Within DFT-r2SCAN, TbMgNi in Cmcm is found to have a Tb root mean square displacement (1D RMSD) at 0 K of 0.036 Å, a Mg root mean square displacement (1D RMSD) at 0 K of 0.065 Å and a Ni root mean square displacement (1D RMSD) at 0 K of 0.049 Å.

Within r²SCAN+U, Rb4Fe2O5 in C2/c is found to have a Rb root mean square displacement (1D RMSD) at 0 K of 0.052 Å, a Fe root mean square displacement (1D RMSD) at 0 K of 0.044 Å and an O root mean square displacement (1D RMSD) at 0 K of 0.070 Å.

Within r²SCAN+U, AlMoO3 in P21/m, #11 is found to have an Al root mean square displacement (1D RMSD) at 0 K of 0.042 Å, a Mo root mean square displacement (1D RMSD) at 0 K of 0.032 Å and an O root mean square displacement (1D RMSD) at 0 K of 0.052 Å.

Within r²SCAN+rVV10, Pd3As2S8 in P-3m1, #164 is found to have a Pd root mean square displacement (1D RMSD) at 0 K of 0.040 Å, an As root mean square displacement (1D RMSD) at 0 K of 0.044 Å and a S root mean square displacement (1D RMSD) at 0 K of 0.057 Å.

YMnGaO5 in Pbam, #55 was studied in r²SCAN+U, where its Y root mean square displacement (1D RMSD) at 0 K equals 0.034 Å, its Mn root mean square displacement (1D RMSD) at 0 K equals 0.033 Å, its Ga root mean square displacement (1D RMSD) at 0 K equals 0.035 Å and its O root mean square displacement (1D RMSD) at 0 K equals 0.052 Å.

Ba6PtS5 in C2/m, #12 was studied in r²SCAN+rVV10, where its Ba root mean square displacement (1D RMSD) at 0 K equals 0.040 Å, its Pt root mean square displacement (1D RMSD) at 0 K equals 0.040 Å and its S root mean square displacement (1D RMSD) at 0 K equals 0.057 Å.

Cs3Rh2F9 in P63/mmc, #194 was studied in DFT-r2SCAN, where its Cs root mean square displacement (1D RMSD) at 0 K equals 0.050 Å, its Rh root mean square displacement (1D RMSD) at 0 K equals 0.042 Å and its F root mean square displacement (1D RMSD) at 0 K equals 0.070 Å.

Within r²SCAN+U, Cs4Co3F10 in P-1, #2 is found to have a Cs root mean square displacement (1D RMSD) at 0 K of 0.047 Å, a Co root mean square displacement (1D RMSD) at 0 K of 0.044 Å and a F root mean square displacement (1D RMSD) at 0 K of 0.071 Å.

Within DFT-r2SCAN, Gd3CuSnS7 in P63, #173 is found to have a Gd root mean square displacement (1D RMSD) at 0 K of 0.037 Å, a Cu root mean square displacement (1D RMSD) at 0 K of 0.052 Å, a Sn root mean square displacement (1D RMSD) at 0 K of 0.038 Å and a S root mean square displacement (1D RMSD) at 0 K of 0.052 Å.

Within DFT-r2SCAN, Nb4Ni4Si7 in I4/mmm is found to have a Nb root mean square displacement (1D RMSD) at 0 K of 0.033 Å, a Ni root mean square displacement (1D RMSD) at 0 K of 0.039 Å and a Si root mean square displacement (1D RMSD) at 0 K of 0.046 Å.

Within DFT-r2SCAN, pure-silica chabazite (SiO2) in R-3m is found to have a Si root mean square displacement (1D RMSD) at 0 K of 0.043 Å and an O root mean square displacement (1D RMSD) at 0 K of 0.066 Å.

Ba3MgSb2O9 in P63/mmc, #194 was studied in DFT-r2SCAN, where its Ba root mean square displacement (1D RMSD) at 0 K equals 0.037 Å, its Mg root mean square displacement (1D RMSD) at 0 K equals 0.050 Å, its Sb root mean square displacement (1D RMSD) at 0 K equals 0.029 Å and its O root mean square displacement (1D RMSD) at 0 K equals 0.060 Å.

Within DFT-r2SCAN, Hg2Zn2OF6 in Fd-3m is found to have a Hg root mean square displacement (1D RMSD) at 0 K of 0.035 Å, a Zn root mean square displacement (1D RMSD) at 0 K of 0.041 Å, an O root mean square displacement (1D RMSD) at 0 K of 0.060 Å and a F root mean square displacement (1D RMSD) at 0 K of 0.065 Å.

Within DFT-r2SCAN, chalcopyrite CuInSe2 in I-42d, #122 is found to have a Cu root mean square displacement (1D RMSD) at 0 K of 0.055 Å, an In root mean square displacement (1D RMSD) at 0 K of 0.042 Å and a Se root mean square displacement (1D RMSD) at 0 K of 0.043 Å.

Within r²SCAN+U, ZnNi4O5 in Immm, #71 is found to have a Zn root mean square displacement (1D RMSD) at 0 K of 0.040 Å, a Ni root mean square displacement (1D RMSD) at 0 K of 0.037 Å and an O root mean square displacement (1D RMSD) at 0 K of 0.053 Å.

Within r²SCAN+U, Fe4OF6 in P42/nmc, #137 is found to have a Fe root mean square displacement (1D RMSD) at 0 K of 0.044 Å, an O root mean square displacement (1D RMSD) at 0 K of 0.055 Å and a F root mean square displacement (1D RMSD) at 0 K of 0.064 Å.